Calculated properties

Q: What does PBE give for cubic MnTe2 (Pa-3)?
A: The volume of the conventional unit cell is 294.4 Å³ and the number of formula units Z is 4.

Q: What does PET-OMAD-S (machine-learned potential) give for TaC (F-43m)?
A: The unit cell volume is 110.0 Å³ and the number of atoms in the cell is 8.

Task: estimate the r2SCAN result for orthorhombic Mg8SeTe7 (Pmm2).
Answer: cell volume (16 atoms) 524.2 Å³

Task: estimate the r2SCAN result for CeSF (P63/mmc).
Answer: unit cell volume 112.7 Å³ and number of formula units Z 2

Q: What does BEEF-vdW give for hexagonal CoGe (P6/mmm)?
A: The unit cell volume is 84.28 Å³ and the number of atoms in the cell is 6.

Task: estimate the MACE-MPA-0 (machine-learned potential) result for orthorhombic CuTi2 (Fmmm).
Answer: cell volume V 184.1 Å³, number of formula units Z 4 and volume per atom 15.34 Å³

Task: estimate the PBEsol+D3(BJ) result for orthorhombic CaHN (Ama2).
Answer: unit-cell volume (12 atoms) 124.1 Å³ and volume per atom 10.34 Å³

Q: What does r2SCAN give for tetragonal Al3AgCo2 (P4/mmm)?
A: The unit cell volume is 77.49 Å³ and the number of formula units Z is 1.

Task: estimate the r²SCAN+rVV10 result for tetragonal HoNaF4 (P4/mmm).
Answer: volume of the unit cell 75.66 Å³ and number of formula units Z 1

Q: What does PBEsol give for TiRh2Ga (I4/mmm)?
A: The unit cell volume is 110.7 Å³ and the number of formula units Z is 2.

Q: What does r2SCAN give for orthorhombic SnAl8O14 (Pmc2_1)?
A: The volume of the conventional unit cell (Z = 2) is 551.5 Å³.

Q: What does r2SCAN give for WCuGe24Si32P6 (P1)?
A: The cell volume V is 1336 Å³ and the number of formula units Z is 1.

Task: estimate the HSE06 result for Mg7OsMo16O56 (P1).
Answer: cell volume V 1297 Å³, number of atoms in the cell 80 and volume per atom 16.21 Å³

Q: What does r2SCAN give for monoclinic W3Ta5N6 (C2/m)?
A: The unit cell volume is 319.7 Å³ and the number of formula units Z is 2.

Task: estimate the HSE06 result for monoclinic Ta2O5 (C2/c).
Answer: unit cell volume 385.3 Å³ and number of formula units Z 4

Task: estimate the r2SCAN result for rhombohedral Ag3Li2NaC6 (R32).
Answer: volume of the conventional unit cell (hexagonal axes, 36 atoms) 646.8 Å³

Task: estimate the r2SCAN result for rhombohedral SiHS (R-3).
Answer: cell volume (hexagonal axes) 1091 Å³, number of formula units Z 18 and volume per atom 20.21 Å³

Q: What does r²SCANh give for Li2TeO3 (Cc)?
A: The cell volume (24 atoms) is 299.8 Å³.

Task: estimate the r²SCAN+D3(BJ) result for monoclinic MgGeO3 (P2_1/m).
Answer: unit-cell volume (Z = 2) 118.5 Å³

Task: estimate the HSE12s result for IrSn2 (Fm-3m).
Answer: cell volume V (Z = 4) 253.6 Å³

Task: estimate the r2SCAN result for cubic Ir7Hf4Ge6 (Im-3m).
Answer: cell volume V 542.3 Å³ and number of atoms in the cell 34

Q: What does BLYP give for Cu2In5Sn (P4mm)?
A: The unit cell volume is 207.5 Å³ and the number of atoms in the cell is 8.

Q: What does r2SCAN give for θ-Ni2Si (P63/mmc)?
A: The cell volume (6 atoms) is 63.93 Å³.

Q: What does r²SCAN+rVV10 give for rhombohedral AlScCO (R-3m)?
A: The unit cell volume (hexagonal axes, 24 atoms) is 276.7 Å³ and the volume per atom is 11.53 Å³.

Task: estimate the PBEsol result for trigonal Bi2AcLi2Na (P-3m1).
Answer: unit cell volume (6 atoms) 159.1 Å³ and volume per atom 26.52 Å³

Q: What does r²SCAN+rVV10 give for orthorhombic C5H3ClCuN2O2 (Pbcm)?
A: The volume of the conventional unit cell is 632.8 Å³, the number of atoms in the cell is 56 and the volume per atom is 11.30 Å³.

Q: What does r²SCAN+rVV10 give for tetragonal MoFeBi2O7 (P4_1)?
A: The unit cell volume is 575.1 Å³ and the number of atoms in the cell is 44.

Task: estimate the r2SCAN result for monoclinic Au2KCsCl8 (C2).
Answer: cell volume V (24 atoms) 725.8 Å³

Task: estimate the HSE06 result for Cd3Zn3Se5Te (Cm).
Answer: unit cell volume (24 atoms) 646.5 Å³ and volume per atom 26.94 Å³

Q: What does r2SCAN give for tetragonal CoReV2 (P4/mmm)?
A: The unit-cell volume (Z = 2) is 103.9 Å³.

Task: estimate the r2SCAN result for MgTcB4 (Cmmm).
Answer: unit cell volume 228.5 Å³ and number of formula units Z 4

Task: estimate the MEAM (force field) result for trigonal FeCo (P-3m1).
Answer: volume of the conventional unit cell 45.62 Å³ and number of atoms in the cell 4